Calculated properties

Te vacancy in Ag2TeS3 [Cc] (in the growth that favours it most) was studied in r2SCAN with HSE06 band edges (remark: further charges may be stable), where its formation energy at the VBM for charge state +2 equals 0.15 eV, its formation energy at the VBM for charge state +1 equals 0.29 eV, its formation energy at the VBM for charge state 0 equals 0.94 eV, its formation energy at the VBM for charge state -1 equals 2.94 eV, its formation energy at the VBM for charge state -2 equals 4.32 eV and its formation energy at the VBM for charge state -3 equals 6.01 eV.

Interstitial Se in MgCd4Se5 [I-4] (in the growth that favours it most) was studied in r2SCAN+rVV10 with HSE06 band edges, where its formation energy at the VBM for charge state +2 equals 1.11 eV, its formation energy at the VBM for charge state +1 equals 1.17 eV, its formation energy at the VBM for charge state 0 equals 1.52 eV and its formation energy at the VBM for charge state -1 equals 4.15 eV.

Within r2SCAN with HSE06 band edges, the Mg_La defect in La₃AgSiSe₇ [P6₃] (Δμ at the growth limit of lowest defect ΔHf) (remark: further charges may be stable) is found to have a formation energy at the VBM for charge state +2 of 1.98 eV, a formation energy at the VBM for charge state +1 of 1.70 eV and a formation energy at the VBM for charge state -1 of 2.02 eV.

Within r2SCAN with HSE06 band edges, Hg on Ag's site in Ag4HgGe2S7 [Cc] (site 4a at 0.06 0.28 0.36, in the growth that favours it most) is found to have a formation energy at the VBM for charge state +1 of -0.80 eV and a formation energy at the VBM for charge state 0 of 0.81 eV.

The Ca_Al defect in β-Ca₃Al₂N₄ (Δμ at the growth limit of lowest defect ΔHf) was studied in r2SCAN with HSE06 band edges (remark: further charges may be stable), where its formation energy at the VBM for charge state 0 equals 2.75 eV and its formation energy at the VBM for charge state -1 equals 3.90 eV.

Within r2SCAN+rVV10 with HSE06 band edges, the V_Se defect in WMo₂Te₂Se₄ [P3m1] (Wyckoff site 1a, (x, y, z) = (0, 0, 0.39), atomic chemical potentials minimizing the defect formation energy) is found to have a formation energy at the VBM for charge state 0 of 2.39 eV, a formation energy at the VBM for charge state -1 of 2.94 eV and a formation energy at the VBM for charge state -2 of 4.03 eV.

Within r2SCAN+rVV10 with HSE06 band edges, the V_Cd defect in CdIn₄P₄Se [R3m] (Δμ at the growth limit of lowest defect ΔHf) (remark: further charges may be stable) is found to have a formation energy at the VBM for charge state +2 of 2.67 eV, a formation energy at the VBM for charge state -1 of 2.39 eV and a formation energy at the VBM for charge state -2 of 3.06 eV.

Within r2SCAN with HSE06 band edges, the V_Ge defect in Ir₄Ge₅ [P4̄c2] (lattice site 8j, frac. coords. 0.2 0.34 0.44, grown under conditions where the defect forms most readily) (remark: further charges may be stable; The perfect crystal gains by a distortion that a defect or a carrier set off in another calculation, so it is probably unstable at 0 K, and these numbers are for the undistorted form) is found to have a formation energy at the VBM for charge state -4 of 2.02 eV.

Within r2SCAN with HSE06 band edges, the Mn_Mg defect in K₂MgH₄ [I4/mmm] (host decomposition products as atomic reservoirs) is found to have a formation energy at the VBM for charge state +3 of -2.68 eV, a formation energy at the VBM for charge state +2 of -1.60 eV, a formation energy at the VBM for charge state -1 of 5.30 eV and a formation energy at the VBM for charge state -2 of 10.60 eV.

The Br_S defect in Al₄(P₂S₆)₃ [C2] (4c site (0.08, 0.02, 0.76), most favorable growth conditions for this defect) was studied in r2SCAN+rVV10 with HSE06 band edges, where its formation energy at the VBM for charge state +1 equals -0.17 eV, its formation energy at the VBM for charge state 0 equals 1.74 eV and its formation energy at the VBM for charge state -1 equals 3.81 eV.

Within r2SCAN with HSE06 band edges, the La_Ca defect in Sr₅CaAl₂O₈F₂ [Fmm2] (Δμ at the growth limit of lowest defect ΔHf) (remark: further charges may be stable) is found to have a formation energy at the VBM for charge state +1 of -3.39 eV.

Cl on Se's site in Ag2PSe3 [P212121] (site 4a at 0.24 0.2 0.79, in the growth that favours it most) was studied in r2SCAN with HSE06 band edges (remark: further charges may be stable), where its formation energy at the VBM for charge state +1 equals 0.31 eV and its formation energy at the VBM for charge state -1 equals 1.75 eV.